* monoclinic Nb2ZrZnO8 (space group #3): r²SCAN strongest infrared line 566 cm-1, strongest infrared line's intensity 2959 km/mol, total infrared intensity 18022 km/mol, highest polar longitudinal frequency 840 cm-1
* monoclinic CdAg2SiTe2Se2 (space group #5): r2SCAN+rVV10 and r2SCAN strongest infrared line 401 cm-1, strongest infrared line's intensity 350 km/mol, total infrared intensity 1428 km/mol, highest polar longitudinal frequency 413 cm-1